crystal  symmetry  system  theory  result
Ta9VO25  I-4  Cl on O's site, site 8g at 0.06 0.43 0.49  r2SCAN with HSE06 band edges  no. of unpaired electrons for defect charge +1 0.00; no. of unpaired electrons for defect charge 0 1; no. of unpaired electrons for defect charge -1 0.00
PrLiO2  P21/c  O vacancy defect, atomic position 4e: 0.07, 0.63, 0.8  r2SCAN with HSE06 band edges  no. of unpaired electrons for defect charge +2 0.00; no. of unpaired electrons for defect charge +1 1; no. of unpaired electrons for defect charge 0 0.00; no. of unpaired electrons for defect charge -1 1